Calculated properties

Hg3MoO6 (P-1) by r2SCAN+rVV10 -> elastic shear modulus 19 GPa, modulus of elasticity 49 GPa
Sc2Ni2Ga (Immm) by r2SCAN meta-GGA -> elastic shear modulus 43 GPa, modulus of elasticity 115 GPa
TlAl2AsO6 (P312) by r2SCAN+rVV10 -> elastic shear modulus 38 GPa, modulus of elasticity 100 GPa
LiAlTiO4 (Pmc21) by r2SCAN+rVV10 -> elastic shear modulus 88.2 GPa, modulus of elasticity 228 GPa